Calculated properties

Calculations on γ-gallium with DFT (r2SCAN) yield a per-atom electron population of the occupied Ga(4s) states of 1.1, a Ga 4s-band center vs. E_F (occupied states) of -5.72 eV, a per-atom electron population of the occupied Ga(4p) states of 1.9 and a Ga 4p-band center vs. E_F (occupied states) of -4.09 eV. With DFT (r2SCAN), we obtain for Y2Ag3BiS6 [C2/m] a per-atom electron population of the occupied S(3p) states of 4.8 and a VBM-referenced center of mass of the occupied S 3p partial DOS of -2.91 eV. Calculations on the magnesium zirconium tantalum nitride Mg4ZrTa3N8 [R-3m, rhombohedral] with DFT (r2SCAN) yield a per-atom electron population of the occupied Zr(4d) states of 2.3, a Zr 4d-band center vs. E_F (occupied states) of -5.14 eV, a per-atom electron population of the occupied Ta(5d) states of 3.0, a Ta 5d-band center vs. E_F (occupied states) of -5.03 eV, a per-atom electron population of the occupied N(2p) states of 4.5 and a N 2p-band center vs. E_F (occupied states) of -4.96 eV. With DFT (r2SCAN), we obtain for the titanium vanadium gold carbide Ti2VAuC [P4/mmm, tetragonal] a per-atom electron population of the occupied Ti(3d) states of 2.8, a Ti 3d-band center vs. E_F (occupied states) of -2.22 eV, a per-atom electron population of the occupied V(3d) states of 3.8, a V 3d-band center vs. E_F (occupied states) of -1.88 eV, a per-atom electron population of the occupied Au(5d) states of 9.5 and an Au 5d-band center vs. E_F (occupied states) of -5.06 eV. Calculations on the lead indium oxide PbIn2O5 [Cmcm, orthorhombic] with DFT (r2SCAN) yield a per-atom electron population of the occupied Pb(6s) states of 0.9, a VBM-referenced center of mass of the occupied Pb 6s partial DOS of -6.85 eV, a per-atom electron population of the occupied Pb(6p) states of 0.9, a VBM-referenced center of mass of the occupied Pb 6p partial DOS of -3.11 eV, a per-atom electron population of the occupied In(5s) states of 0.5 and a VBM-referenced center of mass of the occupied In 5s partial DOS of -4.55 eV. Calculations on Sr6(BP4O16)(PO4) [I-4c2, tetragonal] with DFT (r2SCAN) yield a per-atom electron population of the occupied B(2p) states of 1.1, a VBM-referenced center of mass of the occupied B 2p partial DOS of -7.13 eV, a per-atom electron population of the occupied P(3p) states of 1.1, a VBM-referenced center of mass of the occupied P 3p partial DOS of -4.61 eV, a per-atom electron population of the occupied O(2p) states of 5.1 and a VBM-referenced center of mass of the occupied O 2p partial DOS of -2.50 eV. With DFT (r2SCAN), we obtain for SrPtAuIn2 [P4/nmm] a per-atom electron population of the occupied In(5p) states of 2.3 and an In 5p-band center vs. E_F (occupied states) of -2.92 eV. With r2SCAN+rVV10, we obtain for C18H22NiO14 [P-1, triclinic] a per-atom electron population of the occupied Ni(3d) states of 8.2, a VBM-referenced center of mass of the occupied Ni 3d partial DOS of -1.01 eV, a per-atom electron population of the occupied H(1s) states of 0.5, a VBM-referenced center of mass of the occupied H 1s partial DOS of -6.44 eV, a per-atom electron population of the occupied C(2p) states of 2.6 and a VBM-referenced center of mass of the occupied C 2p partial DOS of -5.14 eV. With r2SCAN+U, we obtain for Sr2Fe2(PO4)3F2 [P-1, triclinic] a per-atom electron population of the occupied Fe(3d) states of 5.6, a VBM-referenced center of mass of the occupied Fe 3d partial DOS of -5.75 eV, a per-atom electron population of the occupied P(3p) states of 1.0, a VBM-referenced center of mass of the occupied P 3p partial DOS of -4.93 eV, a per-atom electron population of the occupied O(2p) states of 5.1 and a VBM-referenced center of mass of the occupied O 2p partial DOS of -2.79 eV. With r2SCAN+rVV10, we obtain for Ac6MgGe2S14 [P3, trigonal] a per-atom electron population of the occupied Ac(6d) states of 1.8, a per-atom electron population of the occupied Ac(5f) states of 0.5, a VBM-referenced center of mass of the occupied Ac 5f partial DOS of -2.51 eV, a per-atom electron population of the occupied Ge(4s) states of 1.2, a VBM-referenced center of mass of the occupied Ge 4s partial DOS of -9.87 eV and a per-atom electron population of the occupied Ge(4p) states of 2.2. With DFT (r2SCAN), we obtain for La2Cu3AuSn4 [P-4m2] a per-atom electron population of the occupied Au(5d) states of 9.6, an Au 5d-band center vs. E_F (occupied states) of -5.16 eV, a per-atom electron population of the occupied Sn(5s) states of 1.4, a Sn 5s-band center vs. E_F (occupied states) of -7.64 eV, a per-atom electron population of the occupied Sn(5p) states of 3.0 and a Sn 5p-band center vs. E_F (occupied states) of -2.96 eV. With r2SCAN+U, we obtain for the lithium iron tungsten oxide LiFeW2O8 [C2/c, monoclinic] a per-atom electron population of the occupied Fe(3d) states of 5.6, a VBM-referenced center of mass of the occupied Fe 3d partial DOS of -5.64 eV, a per-atom electron population of the occupied W(5d) states of 3.0, a VBM-referenced center of mass of the occupied W 5d partial DOS of -4.07 eV, a per-atom electron population of the occupied O(2p) states of 4.9 and a VBM-referenced center of mass of the occupied O 2p partial DOS of -2.49 eV.